Computed values

- rhombohedral Ge3MoO6 (space group No. 148): r2SCAN+U volume 14 Å³ per atom
- trigonal Ca3Ni2Cu2As4 (space group No. 164): r²SCAN abs. cross section per particle volume (small sphere in water, 400–700 nm) 16 μm²/μm³, abs. cross section per particle volume (small sphere in water, 700–1350 nm) 9.3 μm²/μm³
- CsHfTe2 (space group R-3m): r2SCAN+rVV10 density 7.02 g/cm³, energy relative to competing phases 71 meV/atom, cohesive energy of the solid 4.17 eV/atom, density of states at the Fermi level 0.50 per eV per atom
- trigonal SrMg2As2 (space group No. 164): r2SCAN+rVV10 compression modulus 53 GPa